First-principles data

BLYP predicts that a neutral vacancy on the Pd sublattice (4-fold site) in AuPd2AgO4 (space group P2/m, #10) (supercell size: 24 atoms, reference: pure elements) (remark: doubtful: it includes the strain energy of another functional's geometry) has a formation energy of 2.0 eV.
PBEsol gives a neutral vacancy on the Ag sublattice (site 1 of 6) in Al5Ag6 (space group Cm, #8) (33-atom supercell, Al-rich conditions) a formation energy of 0.6 eV.